r2SCAN shifted to the HSE06 gap run on BaAgSF (P4/nmm) finished: theoretical onset energy in excess of the band gap E_g = 0.04 eV, photon energy hν at the 10 per micron onset of direct absorption = 3.84 eV, coefficient of direct absorption for 589 nm light = 0.00 per μm, ideal solar cell efficiency for a 0.5 μm thick absorber with direct absorption only = 10.8 %